Bi1 Mg3 Rh4 [No. 166] by r2SCAN => unscreened Drude plasma energy 4.03 eV, lowest bare plasma energy over all polarisations 3.95 eV, lowest plasmon excitation energy 16.66 eV, plasmonic quality factor −ε_1/ε_2 at 633 nm 0.03, solar-weighted absorptance of an optically thick sample 43 %, visible transmittance T_vis at a film thickness of 10 nm 23 %